Calculated properties

At the r²SCAN level, Ac2AsO2 in P-1 shows an energy above hull of 38 meV/atom, a cohesive energy of 5.99 eV/atom, a density of 8.18 g/cm³ and a formation energy with spin-orbit coupling of -2.872 eV/atom. At the r2SCAN+rVV10 level, CsAgBiBr6 in C2 shows an energy above hull of 82 meV/atom, a cohesive energy of 2.60 eV/atom, a density of 4.34 g/cm³ and a formation energy with spin-orbit coupling of -0.851 eV/atom.